Calculated properties

r²SCAN run on La4RhSn (P2_1/m), Mössbauer hyperfine parameters of 119Sn finished: Sn isomer shift relative to CaSnO3 or SnO2 = 1.93 mm/s
r²SCAN run on La5Ru2Sn (I4/mcm), Mössbauer hyperfine parameters of 119Sn finished: Sn isomer shift relative to CaSnO3 or SnO2 = 1.85 mm/s, quadrupolar splitting for Sn = 0.28 mm/s, EFG tensor eigenvalue Vzz for Sn = -3.42 ×10²¹ V/m², asymmetry parameter of the electric field gradient at Sn = 0.00